Compound & Space group & Functional & Strongest infrared line [cm-1] & Strongest infrared line's intensity [km/mol] & Total infrared intensity [km/mol] & Highest polar longitudinal frequency [cm-1] \\
\hline
InTaO$_{4}$ & Pnc2, No. 30 & r2SCAN meta-GGA & 520 & 1305 & 6802 & 786 \\
MgHgSe2 & R3m & r2SCAN+rVV10 and r2SCAN & 276 & 363 & 984 & 310 \\
KNaEuNbO$_{5}$ & P4/nmm, No. 129 & r2SCAN and HSE06 & 348 & 1740 & 6056 & 849 \\
chalcopyrite BeSnN$_{2}$ & - & r2SCAN meta-GGA & 652 & 1833 & 4215 & 803 \\
Cu$_{3}$TaTe$_{3}$Se & R3m, No. 160 & r2SCAN+rVV10 and r2SCAN & 229 & 57.8 & 133 & 272 \\
MgZnSe$_{2}$ & I$\bar{4}$2d, No. 122 & r2SCAN+rVV10 and r2SCAN & 288 & 419 & 915 & 329 \\
orthorhombic SrSnO3 & Pnma & r2SCAN meta-GGA & 625 & 470 & 3678 & 729 \\
YBi$_{3}$V$_{4}$O$_{16}$ & C222, No. 21 & r2SCAN meta-GGA & 753 & 6553 & 30744 & 938 \\
tetragonal SnF$_{2}$ & - & r2SCAN meta-GGA & 370 & 291 & 1227 & 507 \\
BiNbO$_{4}$ & I4$_{1}$/a, No. 88 & r2SCAN meta-GGA & 602 & 4342 & 8894 & 801 \\
wurtzite MgSe & P6$_{3}$mc, No. 186 & r2SCAN+rVV10 and r2SCAN & 279 & 368 & 567 & 347 \\
CaNiP2O7 & P-1 & r2SCAN+U and HSE06 & 1134 & 986 & 7474 & 1247 \\